compound, symmetry, case, method, remark, electronic heat capacity coefficient γ [mJ/(mol K²)], expt.
TiNb2Pt4Al, R-3m, on the lattice of TiNb2Ru4Al, PBEsol+DMFT, -, 21.232, -
Sc2NiSb, "Amm2, orthorhombic", -, PBEsol+DMFT, -, 5.532, -
Nb2CS2, R-3m, -, PBEsol+DMFT, -, 3.735, -
L10 NiPt, -, -, PBEsol+DMFT, -, 13.594, "Pt0.5Ni0.5 (alloy, disordered fcc, Fm-3m): Sommerfeld coefficient 12.81 mJ/(mol K²) (polycrystal, disordered, low-temperature specific heat)"
VRu2Si, "Fm-3m, cubic", P = 10 GPa, PBEsol+DMFT, not the ground state, 13.600, -
Hf2Co2Ag, "P4/mbm, tetragonal", -, PBEsol+DMFT, -, 10.460, -
Ti4Al3, P6/mmm, +1.5% shear strain between [1-100] and [0001], PBEsol+DMFT, -, 10.962, -
TiAl8(1 1 0) surface, "I4/mmm, tetragonal", 12.2 Å thin film, PBEsol+DMFT, -, 10.773, -
ZrVFe3Co, "R3m, rhombohedral", lattice parameters set to ZrNbFe3Co values, PBEsol+DMFT, -, 45.456, -
NiVO4, "C2/m, monoclinic", "uniaxial ε_[010] = +3%, ε⊥ = 0", PBEsol+DMFT, -, 19.062, -
Ti3Pd2PtIn3, "P-62m, hexagonal", under uniaxial strain of +1.2% in the [0001] direction, PBEsol+DMFT, -, 30.816, -
Zr2VFe3, R-3m, at 4 GPa, PBEsol+DMFT, -, 46.302, -